DFT results

At the DFT (r2SCAN) level, paratellurite (tellurium dioxide) shows a unit cell volume of 179.2 Å³ and a number of atoms in the cell of 12.

At the r²SCAN+U level, orthorhombic CsAgTiF7 [Cmcm] shows a unit cell volume of 690.8 Å³ and a number of atoms in the cell of 40.

At the r²SCAN+rVV10 level, MgAl2Te4 [Pna21] shows a unit cell volume of 906.6 Å³ and a number of formula units Z of 4.

According to DFT-PBE, NaSb(BF4)F3 [Pmn21] has a unit cell volume (20 atoms) of 389.6 Å³.